crystal & space group & case & method & cubic anharmonicity of the forces at classical thermal amplitudes as a percentage of the harmonic term & percent 4-phonon contribution to τ⁻¹ of heat-carrying phonons & percentage contribution of tunneling to thermal conductivity \\
\hline
AgTa$_{3}$O$_{8}$ & Ibam, #72 & temp. 300 K & r2SCAN & 12 & 13 & 26 \\
pyrochlore mercury pyroantimonate & - & temp. 600 K & r2SCAN & 20 & 14 & 22 \\
YNbN$_{2}$ & P6$_{3}$/mmc, #194 & temp. 600 K & r2SCAN & 14 & 17 & 0.00 \\
PdAu2F8 & P21/c & at 300 K & r2SCAN & 18 & 13 & 12 \\